Na3NiH5 (Cmcm), (111) surface, ending in Na over Na and 2 H; r2SCAN; outward displacement of the outermost Na atoms relative to the slab centre -0.38 Å
orthorhombic YbSb2S4(101) (Pnma, no. 62), terminated by S over Sb; r2SCAN; outward displacement of the outermost S atoms relative to the slab centre 0.31 Å
monoclinic Li<sub>3</sub>TiF<sub>6</sub> (310), outermost layer Li, subsurface Li<sub>2</sub>F<sub>3</sub>, 3 F, Li and LiF<sub>2</sub>; r2SCAN+U; outward displacement of the outermost Li atoms relative to the slab centre -0.65 Å
RhSn2 (I4/mcm), (101) surface, ending in Sn over Rh; r2SCAN; outward displacement of the outermost Sn atoms relative to the slab centre -0.05 Å
hexagonal ZrP (P63/mmc), (10-11) surface, ending in half a plane of P over P and Zr; r2SCAN; outward displacement of the outermost P atoms relative to the slab centre 0.03 Å
CoSb2O6 (P42/mnm), (001) surface, ending in half a plane of CoO2 over SbO2; r2SCAN+U; outward displacement of the outermost Co atoms relative to the slab centre 0.06 Å; outward displacement of the outermost O atoms relative to the slab centre 0.10 Å
2H beta-CuSCN (10-10), outermost layer CuSCN, subsurface CuSCN; r2SCAN; outward displacement of the outermost Cu atoms relative to the slab centre -0.69 Å; outward displacement of the outermost C atoms relative to the slab centre -0.12 Å; outward displacement of the outermost N atoms relative to the slab centre -0.25 Å; outward displacement of the outermost S atoms relative to the slab centre 0.09 Å
Ca<sub>2</sub>Sn<sub>3</sub>O<sub>8</sub> (110) (C2/m), outermost layer O, subsurface O and Ca; r2SCAN; outward displacement of the outermost O atoms relative to the slab centre -0.12 Å
Pa<sub>3</sub>Sb<sub>4</sub> (100) (I-43d), outermost layer a half-occupied layer of Pa, subsurface 2 Sb; r2SCAN+rVV10; outward displacement of the outermost Pa atoms relative to the slab centre -0.46 Å
CoNi<sub>8</sub> (301) (I4/mmm), outermost layer CoNi<sub>8</sub>, subsurface CoNi<sub>8</sub>; r2SCAN; outward displacement of the outermost Ni atoms relative to the slab centre -0.02 Å; outward displacement of the outermost Co atoms relative to the slab centre -0.04 Å
SrSnGeO<sub>5</sub> (130) (C2/c), outermost layer 2 O, subsurface O; r2SCAN; outward displacement of the outermost O atoms relative to the slab centre -0.24 Å
ordered Ag<sub>2</sub>Te<sub>0.5</sub>S<sub>2.5</sub> (001) (I4/m), outermost layer Ag<sub>4</sub>TeS<sub>5</sub>, subsurface Ag<sub>4</sub>TeS<sub>5</sub>; r2SCAN; outward displacement of the outermost Ag atoms relative to the slab centre -0.15 Å; outward displacement of the outermost Te atoms relative to the slab centre 0.28 Å
Ni2NbSn (Fm-3m), (111) surface, ending in half a plane of Sn over Ni; r2SCAN; outward displacement of the outermost Sn atoms relative to the slab centre -0.21 Å
Ba2La3Si3O12F (P63/m), (10-11) surface, ending in half a plane of O over half a plane of La, O, half a plane of O and Si; r2SCAN; outward displacement of the outermost O atoms relative to the slab centre -0.16 Å
SmRuSi (001) (P4/nmm), outermost layer Sm, subsurface Si; r2SCAN; outward displacement of the outermost Sm atoms relative to the slab centre -0.07 Å
NaAlI<sub>4</sub> (010) (Pnma), outermost layer a half-occupied layer of I, subsurface NaAlI<sub>2</sub>; r2SCAN+rVV10; outward displacement of the outermost I atoms relative to the slab centre -0.20 Å
C49 TiSi<sub>2</sub> (010) (Cmcm), outermost layer Si, subsurface Ti; r2SCAN; outward displacement of the outermost Si atoms relative to the slab centre -0.13 Å
Sc<sub>2</sub>SbTe (0001) (P6<sub>3</sub>/mmc), outermost layer a half-occupied layer of Te, subsurface Sc; r2SCAN+rVV10; outward displacement of the outermost Te atoms relative to the slab centre 0.01 Å
purple plague (AuAl<sub>2</sub>) (Fm-3m), (100) slab, outermost layer a half-occupied layer of Au, subsurface 2 Al; r2SCAN; outward displacement of the outermost Au atoms relative to the slab centre -0.39 Å
DyPdGa<sub>2</sub> (010) (Cmcm), outermost layer Dy, subsurface 2 Ga; r2SCAN; outward displacement of the outermost Dy atoms relative to the slab centre -0.12 Å
Ni<sub>3</sub>Sn (001) (Pmmn), outermost layer Sn, subsurface Ni; r2SCAN; outward displacement of the outermost Sn atoms relative to the slab centre 0.05 Å
SrV(PO<sub>4</sub>)<sub>2</sub> (101) (C2/m), outermost layer 2 O, subsurface 2 O and P; r2SCAN+U; outward displacement of the outermost O atoms relative to the slab centre -0.17 Å
Mo2S3 (P21/m), (10-1) surface, ending in S over S and MoS; r2SCAN; outward displacement of the outermost S atoms relative to the slab centre -0.05 Å
Sr<sub>3</sub>Fe<sub>2</sub>O<sub>5</sub> (101) (Immm), outermost layer a half-occupied layer of O, subsurface FeO, O and Sr; r2SCAN+U; outward displacement of the outermost O atoms relative to the slab centre -0.44 Å
Zr<sub>9</sub>S<sub>2</sub> (110) (I4<sub>1</sub>/amd), outermost layer 2 Zr, subsurface 2 Zr and 2 Zr; r2SCAN; outward displacement of the outermost Zr atoms relative to the slab centre -0.15 Å
NdCo12B6 (R-3m), (10-11) surface, ending in half a plane of Nd over 2 Co; r2SCAN; outward displacement of the outermost Nd atoms relative to the slab centre -0.27 Å
Sm<sub>2</sub>O<sub>2</sub>Se (0001) (P-3m1), outermost layer O, subsurface Sm; r2SCAN; outward displacement of the outermost O atoms relative to the slab centre -0.02 Å
RbZn<sub>4</sub>(BO<sub>3</sub>)<sub>3</sub> (101) (P2/c), outermost layer 2 O, subsurface Zn and B; r2SCAN; outward displacement of the outermost O atoms relative to the slab centre -0.18 Å
CaNiZnSi<sub>2</sub> (001) (I-4m2), outermost layer a half-occupied layer of Ca, subsurface Si; r2SCAN; outward displacement of the outermost Ca atoms relative to the slab centre -0.25 Å
BaPdSb<sub>2</sub> (131) (Cmcm), outermost layer Pd, subsurface Sb; r2SCAN+rVV10; outward displacement of the outermost Pd atoms relative to the slab centre -0.78 Å
alpha-NaFeO2-type KCeS<sub>2</sub> (10-14), outermost layer S, subsurface KCe; r2SCAN+rVV10; outward displacement of the outermost S atoms relative to the slab centre -0.04 Å
SrPt<sub>2</sub>S<sub>4</sub> (001) (P2<sub>1</sub>/m), outermost layer a half-occupied layer of Sr<sub>2</sub>S<sub>2</sub>, subsurface S; r2SCAN; outward displacement of the outermost Sr atoms relative to the slab centre -0.39 Å; outward displacement of the outermost S atoms relative to the slab centre 0.07 Å